* tetragonal SrAl2Si3S10 (P4/mcc): r2SCAN+rVV10 bulk modulus 24 GPa
* hexagonal La3ZnAlS7 (P6_3): r²SCAN bulk modulus 59 GPa
* orthorhombic V2Ru5As (Pbam): r²SCAN bulk modulus 274 GPa
* orthorhombic Zn2GaMg (Pmma): PBEsol bulk modulus 64 GPa
* tetragonal MgTi2Pd9 (P4/mmm): r²SCAN bulk modulus 172 GPa
* Ba2MoF7 (P1): r2SCAN+U bulk modulus 56 GPa
* trigonal CaZrTeO6 (P312): r²SCAN bulk modulus 103 GPa
* orthorhombic CdSnSbP (I2_12_12_1): r2SCAN+rVV10 bulk modulus 53 GPa